Simulation summary

When Ga-site Ge next to O-site S in β-Ga2O3 (C2/m) is calculated with HSE (remark: Ge_Ga–S_O(+5) may not be converged; the host may rearrange around Ge_Ga–S_O(+5); shallow levels aren't counted), the highest stable charge is 5 e.
When Si-site Al next to Si-site As in quartz (SiO2) (P3_221) is calculated with HSE (remark: shallow levels aren't counted), the highest stable charge is 1 e and the lowest stable charge is -2 e.